Computed values

[r2SCAN] CsRu2As2 (space group I4/mmm): energy of the highest-frequency phonon mode = 35 meV
[r2SCAN] Ni2Ge (space group Pnma): energy of the highest-frequency phonon mode = 37 meV